Calculated properties

According to r²SCAN+rVV10, CaRb3Se7Y3 (space group R3m) has a ρ of 4.45 g/cc and a cohesive energy per atom of 4.67 eV per atom.